Calculated properties

crystal & space group & system & method & electronic specific heat coefficient [mJ/(mol K²)] \\
\hline
Nb2MoCo & P4/mmm & +2.4% uniaxial strain along [001] & PBEsol+DMFT & 15.136 \\